{"compound": "orthorhombic SrNpO3", "space_group": "Imma", "method": "r2SCAN+U", "Np 6d orbital occupancy per atom": 1.5, "centre of gravity of the occupied Np 6d states with respect to the top of the valence band [eV]": -3.93, "Np 5f orbital occupancy per atom": 3.8, "centre of gravity of the occupied Np 5f states with respect to the top of the valence band [eV]": -0.85, "O 2p orbital occupancy per atom": 4.9, "centre of gravity of the occupied O 2p states with respect to the top of the valence band [eV]": -3.11}
{"compound": "orthorhombic Ba4Rh3Cu", "space_group": "Pmm2", "method": "r2SCAN meta-GGA", "Ba 5p orbital occupancy per atom": 6.0, "EF-referenced center of mass of the occupied Ba 5p partial DOS [eV]": -13.87, "Rh 4d orbital occupancy per atom": 8.7, "EF-referenced center of mass of the occupied Rh 4d partial DOS [eV]": -1.89, "Cu 3d orbital occupancy per atom": 9.8, "EF-referenced center of mass of the occupied Cu 3d partial DOS [eV]": -2.81}
{"compound": "hexagonal Mg2PdSn", "space_group": "P63/mmc", "method": "r2SCAN meta-GGA", "Pd 4d orbital occupancy per atom": 9.5, "EF-referenced center of mass of the occupied Pd 4d partial DOS [eV]": -4.03, "Sn 5s orbital occupancy per atom": 1.6, "EF-referenced center of mass of the occupied Sn 5s partial DOS [eV]": -8.13, "Sn 5p orbital occupancy per atom": 3.6, "EF-referenced center of mass of the occupied Sn 5p partial DOS [eV]": -3.31}
{"compound": "tetragonal Mg2Zn", "space_group": "I4/mcm", "method": "r2SCAN meta-GGA", "Zn 3d orbital occupancy per atom": 10, "EF-referenced center of mass of the occupied Zn 3d partial DOS [eV]": -7.75}
{"compound": "hexagonal Mg2NiIn", "space_group": "P63/mmc", "method": "r2SCAN meta-GGA", "Ni 3d orbital occupancy per atom": 9.0, "EF-referenced center of mass of the occupied Ni 3d partial DOS [eV]": -1.52, "In 5s orbital occupancy per atom": 1.5, "EF-referenced center of mass of the occupied In 5s partial DOS [eV]": -5.78, "In 5p orbital occupancy per atom": 3.1, "EF-referenced center of mass of the occupied In 5p partial DOS [eV]": -2.63}
{"compound": "hexagonal YZr5Al3", "space_group": "P63/mcm", "method": "r2SCAN meta-GGA", "Y 4d orbital occupancy per atom": 2.2, "EF-referenced center of mass of the occupied Y 4d partial DOS [eV]": -1.48, "Zr 4d orbital occupancy per atom": 3.1, "EF-referenced center of mass of the occupied Zr 4d partial DOS [eV]": -1.33, "Al 3p orbital occupancy per atom": 2.4, "EF-referenced center of mass of the occupied Al 3p partial DOS [eV]": -1.89}
{"compound": "monoclinic Cu2TiS3", "space_group": "P21/m", "method": "r2SCAN+rVV10", "Cu 3d orbital occupancy per atom": 9.6, "centre of gravity of the occupied Cu 3d states with respect to the top of the valence band [eV]": -2.91, "Ti 3d orbital occupancy per atom": 2.8, "centre of gravity of the occupied Ti 3d states with respect to the top of the valence band [eV]": -3.20, "S 3p orbital occupancy per atom": 4.7, "centre of gravity of the occupied S 3p states with respect to the top of the valence band [eV]": -3.76}
{"compound": "LaPt3As", "space_group": "P4/nmm", "method": "r2SCAN meta-GGA", "La 5d orbital occupancy per atom": 2.0, "EF-referenced center of mass of the occupied La 5d partial DOS [eV]": -3.44, "La 4f orbital occupancy per atom": 0.2, "EF-referenced center of mass of the occupied La 4f partial DOS [eV]": -2.38, "Pt 5d orbital occupancy per atom": 8.9, "EF-referenced center of mass of the occupied Pt 5d partial DOS [eV]": -3.48}
{"compound": "BaLaPd8B2", "space_group": "P6/mmm", "method": "r2SCAN meta-GGA", "Pd 4d orbital occupancy per atom": 9.3, "EF-referenced center of mass of the occupied Pd 4d partial DOS [eV]": -3.22, "B 2p orbital occupancy per atom": 2.4, "EF-referenced center of mass of the occupied B 2p partial DOS [eV]": -4.55}
{"compound": "trigonal MnPuI6", "space_group": "P-31m", "method": "r2SCAN+U+rVV10", "Mn 3d orbital occupancy per atom": 5.3, "centre of gravity of the occupied Mn 3d states with respect to the top of the valence band [eV]": -3.85, "Pu 6d orbital occupancy per atom": 2.5, "Pu 5f orbital occupancy per atom": 5.1, "centre of gravity of the occupied Pu 5f states with respect to the top of the valence band [eV]": -1.47, "I 5p orbital occupancy per atom": 5.2}
{"compound": "triclinic Rb2UBrCl6", "space_group": "P1", "method": "r2SCAN+U", "Rb 4p orbital occupancy per atom": 6.0, "centre of gravity of the occupied Rb 4p states with respect to the top of the valence band [eV]": -9.96, "U 6d orbital occupancy per atom": 2.5, "U 5f orbital occupancy per atom": 2.6, "centre of gravity of the occupied U 5f states with respect to the top of the valence band [eV]": -2.42, "Br 4p orbital occupancy per atom": 5.8}
{"compound": "monoclinic Au8InGa2", "space_group": "C2/m", "method": "r2SCAN meta-GGA", "Ga 4s orbital occupancy per atom": 1.4, "EF-referenced center of mass of the occupied Ga 4s partial DOS [eV]": -6.94, "Ga 4p orbital occupancy per atom": 2.4, "EF-referenced center of mass of the occupied Ga 4p partial DOS [eV]": -4.33}
{"compound": "tetragonal YScAgAu", "space_group": "P4mm", "method": "r2SCAN meta-GGA", "Au 5d orbital occupancy per atom": 9.6, "EF-referenced center of mass of the occupied Au 5d partial DOS [eV]": -5.15}
{"compound": "monoclinic LiBaB3S6", "space_group": "Cc", "method": "r2SCAN meta-GGA", "Ba 5p orbital occupancy per atom": 6.0, "centre of gravity of the occupied Ba 5p states with respect to the top of the valence band [eV]": -11.83, "B 2p orbital occupancy per atom": 2.3, "S 3p orbital occupancy per atom": 4.6, "centre of gravity of the occupied S 3p states with respect to the top of the valence band [eV]": -2.19}
{"compound": "bixbyite lutetium oxide", "method": "r2SCAN meta-GGA", "Lu 5d orbital occupancy per atom": 1.2, "centre of gravity of the occupied Lu 5d states with respect to the top of the valence band [eV]": -2.62, "Lu 4f orbital occupancy per atom": 14, "centre of gravity of the occupied Lu 4f states with respect to the top of the valence band [eV]": -1.64, "O 2p orbital occupancy per atom": 4.9, "centre of gravity of the occupied O 2p states with respect to the top of the valence band [eV]": -2.09}
{"compound": "monoclinic LiAgPdF5", "space_group": "C2/c", "method": "r2SCAN meta-GGA", "Ag 4d orbital occupancy per atom": 9.9, "centre of gravity of the occupied Ag 4d states with respect to the top of the valence band [eV]": -1.05, "Pd 4d orbital occupancy per atom": 7.9, "centre of gravity of the occupied Pd 4d states with respect to the top of the valence band [eV]": -3.22, "F 2p orbital occupancy per atom": 5.6, "centre of gravity of the occupied F 2p states with respect to the top of the valence band [eV]": -4.38}
{"compound": "monoclinic La4CoGe2", "space_group": "P21/m", "method": "r2SCAN meta-GGA", "Ge 4s orbital occupancy per atom": 1.4, "EF-referenced center of mass of the occupied Ge 4s partial DOS [eV]": -7.86, "Ge 4p orbital occupancy per atom": 3.0, "EF-referenced center of mass of the occupied Ge 4p partial DOS [eV]": -1.67}
{"compound": "orthorhombic TmRh4Ge2", "space_group": "Pnma", "method": "r2SCAN meta-GGA", "Ge 4p orbital occupancy per atom": 2.7, "EF-referenced center of mass of the occupied Ge 4p partial DOS [eV]": -4.31}
{"compound": "monoclinic CsRbSiTe2Se", "space_group": "C2/m", "method": "r2SCAN+rVV10", "Cs 5p orbital occupancy per atom": 6.0, "centre of gravity of the occupied Cs 5p states with respect to the top of the valence band [eV]": -8.17, "Rb 4p orbital occupancy per atom": 6.0, "centre of gravity of the occupied Rb 4p states with respect to the top of the valence band [eV]": -10.82, "Si 3p orbital occupancy per atom": 2.4, "Te 5s orbital occupancy per atom": 1.8}
{"compound": "Ba2TiSe3S", "space_group": "Immm", "method": "r2SCAN+rVV10", "Ba 5p orbital occupancy per atom": 6.0, "EF-referenced center of mass of the occupied Ba 5p partial DOS [eV]": -12.49, "Ti 3d orbital occupancy per atom": 2.7, "EF-referenced center of mass of the occupied Ti 3d partial DOS [eV]": -2.95, "Se 4p orbital occupancy per atom": 5.1, "EF-referenced center of mass of the occupied Se 4p partial DOS [eV]": -1.87}
{"compound": "tetragonal Mg4InGa15", "space_group": "P4/mmm", "method": "r2SCAN meta-GGA", "Ga 4p orbital occupancy per atom": 2.1, "EF-referenced center of mass of the occupied Ga 4p partial DOS [eV]": -3.96}
{"compound": "tetragonal Mg3Ni", "space_group": "P42/mnm", "method": "r2SCAN meta-GGA", "Ni 3d orbital occupancy per atom": 9.1, "EF-referenced center of mass of the occupied Ni 3d partial DOS [eV]": -1.72}
{"compound": "hexagonal BaAuGe", "space_group": "P-6m2", "method": "r2SCAN meta-GGA", "Ge 4p orbital occupancy per atom": 3.6, "EF-referenced center of mass of the occupied Ge 4p partial DOS [eV]": -1.88}
{"compound": "tetragonal Mg4IrAg3", "space_group": "P4/mmm", "method": "r2SCAN meta-GGA", "Ir 5d orbital occupancy per atom": 8.7, "EF-referenced center of mass of the occupied Ir 5d partial DOS [eV]": -2.16, "Ag 4d orbital occupancy per atom": 9.9, "EF-referenced center of mass of the occupied Ag 4d partial DOS [eV]": -5.37}